Calculated properties

- Bi2MnRuO8 (Cmmm, No. 65), 99Ru Mössbauer parameters: r²SCAN isomer shift against Ru metal (Ru) -0.18 mm/s, quadrupole coupling (Ru) -0.35 mm/s, field gradient Vzz (Ru) -4.50 ×10²¹ V/m², field gradient's asymmetry (Ru) 0.91
- Sc3Ta3Ru8Sn2 (Pm-3m), (110) surface: r2SCAN+rVV10 surface energy 2.56 J/m²